Calculated properties

formula, space group, system, functional, remark, result
Si2ON2, Cmc21, "Mn on Si's site, in the growth that favours it most", r²SCAN with HSE06 band edges, further charges may be stable, defect formation energy at mid-gap 2.34 eV
amorphous La2Si2O7, -, Ta on La's site, HSE06, this method missed its lab check; a learned potential made the glass; only 3 of 6 sites gave a value, "1σ site-to-site variation in the vertical trap level above E_V, charge state change +1 to 0 0.18 eV; 1σ site-to-site variation in the vertical trap level above E_V, charge state change 0 to -1 0.06 eV"